First-principles data

When Sb2S2Se in R-3m is calculated with rev-vdW-DF2, the cell volume (hexagonal axes, 15 atoms) is 378.4 Å³. When Zr3GeC in Cmcm is calculated with r²SCAN, the volume of the unit cell (20 atoms) is 350.4 Å³ and the volume per atom is 17.52 Å³. When Ti2SiO6 in C2 is calculated with AM05 (remark: doubtful), the unit cell volume is 320.2 Å³ and the number of formula units Z is 2. When CdMgTe2 in P3m1 is calculated with PBEsol, the unit cell volume (4 atoms) is 135.1 Å³.